1. Mg4ScNb3N8 (R-3m): DFT (r2SCAN) convex hull distance ΔE_hull 57 meV/atom, cohesive energy per atom 5.62 eV per atom, D(E_F) 0.23 per eV per atom, bare electronic specific heat coefficient γ 8.6 mJ/(mol K²), mass density 5.25 g/cc
2. Ti6VAl5 (P2/m): DFT (r2SCAN) convex hull distance ΔE_hull 17 meV/atom, cohesive energy per atom 4.60 eV per atom, D(E_F) 0.57 per eV per atom, bare electronic specific heat coefficient γ 16.1 mJ/(mol K²), mass density 4.05 g/cc
3. HfMoGe (Pnma): DFT (r2SCAN) convex hull distance ΔE_hull 0.0 meV/atom, cohesive energy per atom 5.88 eV per atom, D(E_F) 0.36 per eV per atom, bare electronic specific heat coefficient γ 2.58 mJ/(mol K²), mass density 11.25 g/cc, formation energy per atom including spin-orbit coupling -0.596 eV per atom
4. HoNiSb2 (P4/nmm): DFT (r2SCAN) (remark: 4f levels left out) convex hull distance ΔE_hull 66 meV/atom, D(E_F) 0.53 per eV per atom, bare electronic specific heat coefficient γ 5.04 mJ/(mol K²), mass density 8.87 g/cc, formation energy per atom including spin-orbit coupling -0.740 eV per atom
5. InAlBP3 (Pmn21): PET-OMAD-S (machine-learned potential) wavenumber of the lowest-lying optical phonon at the Brillouin zone centre (negative if imaginary) 61.30 1/cm, linear CTE α_avg (300 K) 2.415 ppm/K, Grüneisen constant γ at 300 K 0.352, C_p at 300 K 120.54 J/(mol K), entropy at 298.15 K 134.34 J/(mol K)
6. SmRu2Ge2 (I4/mmm): PBEsol+DMFT electronic specific heat coefficient 6.115 mJ/(mol K²)
7. Ti2IrSi5 (C222): PBEsol+DMFT electronic specific heat coefficient 12.408 mJ/(mol K²)
8. Pd2Al, film, in (001) orientation,, roughly 15 Å in thickness, outermost Pd sites occupied by Pt: PBEsol+DMFT electronic specific heat coefficient 2.379 mJ/(mol K²)
9. Mg7In12Sn (R-3): DFT (r2SCAN) convex hull distance ΔE_hull 67 meV/atom, cohesive energy per atom 2.26 eV per atom, D(E_F) 0.42 per eV per atom, bare electronic specific heat coefficient γ 19.6 mJ/(mol K²), mass density 5.67 g/cc, formation energy per atom including spin-orbit coupling -0.057 eV per atom
10. C22H16AgN2O8S8 (P-1): r²SCAN+rVV10 convex hull distance ΔE_hull 417 meV/atom, cohesive energy per atom 4.74 eV per atom, D(E_F) 0.06 per eV per atom, bare electronic specific heat coefficient γ 8.0 mJ/(mol K²), mass density 2.05 g/cc
11. Ba2AgP (R-3m): r²SCAN+rVV10 phonon entropy at 50 K 44.8 J/(mol K), phonon entropy at 100 K 94.0 J/(mol K), phonon entropy at 200 K 156.0 J/(mol K), phonon entropy at 298 K 194.4 J/(mol K), phonon entropy at 600 K 263.2 J/(mol K), phonon entropy at 1000 K 314.0 J/(mol K)
12. FeGa2Al6 (P-62m): r²SCAN, harmonic, at constant volume r²SCAN-calculated harmonic lattice heat capacity C_v at 298 K 203.4 J/(mol K)
13. Ta2Ru3 (I4/mmm): DFT (r2SCAN) convex hull distance ΔE_hull 103 meV/atom, cohesive energy per atom 7.26 eV per atom, D(E_F) 0.51 per eV per atom, bare electronic specific heat coefficient γ 6.05 mJ/(mol K²), mass density 14.15 g/cc, formation energy per atom including spin-orbit coupling -0.312 eV per atom
14. Cu2ScO4 (C2/c): harmonic phonons in HSE06 (with PBEsol+U's Born charges) HSE06 vibrational entropy S_vib at 298 K 118.3 J/(mol K), HSE06 harmonic constant-volume heat capacity C_V at 298 K 130.2 J/(mol K), ω_upper/ω_lower of the lowest phonon gap (HSE06, 1 if none) 1, highest Γ-point phonon frequency without LO-TO splitting (HSE06) 698 1/cm, frequency of the most unstable phonon mode in HSE06 (negative, or 0 if all modes are stable) 0 1/cm, lowest zone-center optical phonon frequency (HSE06, imaginary shown as negative) 153 1/cm
15. HfPd2Cu (Pmmn): DFT (r2SCAN) convex hull distance ΔE_hull 32 meV/atom, cohesive energy per atom 5.24 eV per atom, D(E_F) 0.39 per eV per atom, bare electronic specific heat coefficient γ 3.68 mJ/(mol K²), mass density 12.35 g/cc, formation energy per atom including spin-orbit coupling -0.631 eV per atom
16. Ta4Nb2Ge3C3 (C2/c): DFT (r2SCAN) convex hull distance ΔE_hull 22 meV/atom, cohesive energy per atom 7.16 eV per atom, D(E_F) 0.31 per eV per atom, bare electronic specific heat coefficient γ 8.9 mJ/(mol K²), mass density 11.33 g/cc, formation energy per atom including spin-orbit coupling -0.558 eV per atom
17. NiCrV4O12 (P1): r²SCAN+U phonon entropy at 50 K 27 J/(mol K), phonon entropy at 100 K 90 J/(mol K), phonon entropy at 200 K 229 J/(mol K), phonon entropy at 298 K 346 J/(mol K), phonon entropy at 600 K 605 J/(mol K), phonon entropy at 1000 K 821 J/(mol K)
18. CeAm2O4 (Pbam): r²SCAN+U D(E_F) 1.13 per eV per atom, bare electronic specific heat coefficient γ 18.69 mJ/(mol K²), mass density 10.2 g/cc, N(E_F) with SOC 0.93 per eV per atom
19. K3TaS4 (Pnma): r²SCAN+rVV10 molar heat capacity at constant volume at 50 K 77.6 J/(mol K), molar heat capacity at constant volume at 100 K 132.8 J/(mol K), molar heat capacity at constant volume at 200 K 171.2 J/(mol K), molar heat capacity at constant volume at 298 K 184.8 J/(mol K), molar heat capacity at constant volume at 600 K 195.2 J/(mol K), molar heat capacity at constant volume at 1000 K 198.4 J/(mol K)
20. KPt(PO4)2 (P-3): DFT (r2SCAN) convex hull distance ΔE_hull 53 meV/atom, cohesive energy per atom 4.79 eV per atom, D(E_F) 0.25 per eV per atom, bare electronic specific heat coefficient γ 7.0 mJ/(mol K²), mass density 4.30 g/cc, formation energy per atom including spin-orbit coupling -1.798 eV per atom
21. Ba4SrAl5Ge (P-6m2): DFT (r2SCAN) convex hull distance ΔE_hull 13 meV/atom, cohesive energy per atom 3.27 eV per atom, D(E_F) 0.25 per eV per atom, bare electronic specific heat coefficient γ 6.4 mJ/(mol K²), mass density 4.16 g/cc
22. HfIrPdGa (I-4m2): DFT (r2SCAN) convex hull distance ΔE_hull 55 meV/atom, cohesive energy per atom 5.92 eV per atom, D(E_F) 0.16 per eV per atom, bare electronic specific heat coefficient γ 1.48 mJ/(mol K²), mass density 14.42 g/cc, formation energy per atom including spin-orbit coupling -0.811 eV per atom
23. CaAg6Sn6 (Immm): DFT (r2SCAN) convex hull distance ΔE_hull 76 meV/atom, cohesive energy per atom 3.04 eV per atom, D(E_F) 0.33 per eV per atom, bare electronic specific heat coefficient γ 10.0 mJ/(mol K²), mass density 8.04 g/cc, formation energy per atom including spin-orbit coupling -0.052 eV per atom
24. BaMg6Al3 (P21/c): DFT (r2SCAN) convex hull distance ΔE_hull 71 meV/atom, cohesive energy per atom 2.36 eV per atom, D(E_F) 0.44 per eV per atom, bare electronic specific heat coefficient γ 10.4 mJ/(mol K²), mass density 2.51 g/cc